First-principles data

With HSEsol, we obtain for SnHgRb2Te4 (I-42m) a high-frequency dielectric constant ε_∞ of 6.97, a lowest zone-centre optical mode frequency of 32 1/cm and a highest optical phonon frequency for q → 0 including the nonanalytic term of 205 1/cm. Calculations on Al8Cu4Yb (I4/mmm) with r²SCAN yield a dω_max/dP of 6.2 cm-1/GPa, a Grüneisen parameter of the highest-frequency mode of 1.73, a lowest Grüneisen parameter among modes from 50 cm-1 upward of 1.1 and a bulk modulus B of 110 GPa. Calculations on VNbF6 (Fm-3m) with HSE yield a magnitude of the largest V magnetic moment within atomic spheres of 2.22 μ_B and a magnitude of the largest Nb magnetic moment within atomic spheres of 0.49 μ_B. Calculations on Ga2Mn3O8 (C2/m) with r2SCAN+U shifted to the HSE06 gap yield an index of refraction at 38° to the a-axis for a wavelength of 589 nm of 2.12, a principal refractive index at 589 nm (axis inclined 40° to c) of 2.25 and a refractive index at 589 nm for light polarized at 23° to b of 2.26. Calculations on Na(i) in moganite (SiO2) (C2/c) with r2SCAN, against HSE06's band edges yield an E_C − E_D of 1.44 eV and a deepest defect energy level (above the VBM or below the CBM, whichever is closer) of 1.44 eV. Calculations on Fe4LaRbAs4 (P4/mmm) with r²SCAN yield a shear elastic modulus of 30 GPa and an E-modulus of 76 GPa. Calculations on MgHfIrPd (F-43m) with r²SCAN yield a shear elastic modulus of 41.2 GPa, an E-modulus of 114 GPa, a Poisson's ratio of 0.39, a ρ of 12.6 g/cc, a modulus of hydrostatic compression of 169 GPa and a universal anisotropic index of 3.0. With r2SCAN+U, we obtain for MoCoSr2O6 (P21/c) an atomic volume of 12 A^3/atom. Calculations on PtHfS3Se (Cm) with rVV10 yield a softest optical mode frequency at q = 0 (negative if unstable) of 68.21 1/cm. Calculations on H(i) (q = 0) in Pt2Mo5Ti (P-4m2) (32-atom supercell, elemental reference states) with r²SCAN yield a ΔE_f of 0.0 eV. Calculations on Sc3NiCu2 (Cmmm) (+1.5% biaxial strain in the (001) plane) with r²SCAN (remark: without LO-TO splitting) yield a highest-frequency Γ mode without LO–TO splitting of 234 1/cm. Calculations on AgAuNb4Br4F24 (P-1) with rev-vdW-DF2 yield an atomic volume of 18 A^3/atom. With PET-MAD-S 1.6 (machine-learned potential), we obtain for ZrTa2AsP2 (Amm2) an atomic volume of 17 A^3/atom. With r²SCAN, we obtain for AgSr2 (I4/mcm) a ΔH_f of -0.2 eV atom⁻¹. With r²SCAN, we obtain for PtCuLa2O6 (P21/c) an electron DOS effective mass of 3.2 m_0, an effective density of states in the conduction band at 300 K of 1.4e+20 per cm³, an energy offset of the next same-spin conduction band of 0.00 eV, an energy of the opposite-spin conduction band minimum above the CBM of 1.52 eV, a m_h of 2.6 m_0 and a m*_DOS,h of 3.5 m_0. With r²SCAN, we obtain for Cu8BaP4 (I4/m) an unscreened Drude ħω_p of 3.43 eV, a lowest principal unscreened plasma frequency of 2.76 eV, a lowest plasmon energy of 14.61 eV, an α_s (opaque sample) of 56 %, a visible light transmittance of a 10 nm film of 35 % and a width of the hyperbolic region of 0.00 eV. Calculations on Fe2HfSc (P4/mmm) with r²SCAN (remark: With all its spins parallel, the crystal lies 10 meV per spin above this order in r2SCAN, which is far less than in the model. So its spins don't follow the model, and none of these values can be relied on) yield a Curie–Weiss θ of 692 K. With r²SCAN, we obtain for Pt5Pr (P6/mmm) a Drude plasma energy ħΩ_p of 4.97 eV, a v_F,rms of 5.16 ×10⁵ m/s, a product of resistivity and mean free path of 10.8 ×10⁻¹⁶ Ω m², a min. plasma freq. of 4.31 eV, a maximum Drude plasma frequency of 6.09 eV and a ρλ product along the best axis of 7.30 ×10⁻¹⁶ Ω m². Calculations on Au4CuBi4 (I-42m) with rev-vdW-DF2 yield a theoretical E_gap of 0.0 eV. Calculations on Co5V2O8(OH)4 (C2/m) with r2SCAN+U yield a H quadrupolar coupling magnitude of 0.286 MHz and a frequency of the uppermost H NQR line of 0.216 MHz. With r²SCAN, we obtain for gamma-phase Zn11Ni2 a ρ of 8.11 g/cc, a decomposition energy ΔE_d (compound minus competing phases) of -15 meV atom⁻¹, an E_coh of 2.13 eV atom⁻¹ and a total density of states (TDOS) at E_F of 0.13 per eV per atom. Calculations on ZnCaSi2 (Cmcm) with r²SCAN yield a color coordinate L* of 77, a color coordinate a* of 3, a CIELAB yellow-blue coordinate b* of 6 and a chroma C* of 7. With TASK, we obtain for ZrSnBr6 (R-3) an electron effective mass m* of 0.61 m_0. With HSE06+D3, we obtain for ordered AlTe0.5Se0.5 (P3m1) an atomic volume of 28 A^3/atom.